Computed values

1. crystalline Hf3Ta/a-ZrO2 gate stack: r2SCAN meta-GGA (remark: a learned potential made the glass) work function of the parted electrode 3.844 eV, unrelaxed work of separation 4.753 J/m²
2. MoAs2 (C2/m, no. 12), +3.6% equibiaxial strain in (001), other strain components zero: r2SCAN meta-GGA mean distance to the nearest neighbour 2.614 Å, shortest distance from As to its first shell of neighbours 2.552 Å, longest distance from As to its first shell of neighbours 3.049 Å
3. Mg2TiFeRh4 (P4/mmm, no. 123): r2SCAN meta-GGA plasma frequency 3.43 eV, rms Fermi velocity 5.65 ×10⁵ m/s, resistivity times mean free path 25.0 ×10⁻¹⁶ Ω m², lowest plasma frequency 3.23 eV, highest plasma frequency 3.53 eV, resistivity times mean free path along best axis 23.4 ×10⁻¹⁶ Ω m²
4. Sc6Sn2O, film, in (0001) orientation,, ~10 Å thick, indexed on the ordered crystal's axes: DFT (PBEsol) work function 3.8 eV
5. LaCrTeO6(0001) (P-31c, no. 163), half a plane of La termination above 3 O, from the bulk band edges: HSE06 hybrid DFT surface ionization energy 4.7 eV
6. LiSrVF6 (P-31c, no. 163): r2SCAN+U magnetic moment 0.2 μB per atom
7. Ga4Sb3As(100) (P-43m, no. 215): RPBE (remark: relaxed again to a volume 9% larger than its try's) adsorption energy of H by RPBE 0.57 eV
8. Hg2MnF8 (C2/m, no. 12): r2SCAN+U mean spins with what they induce (Mn) 3 μB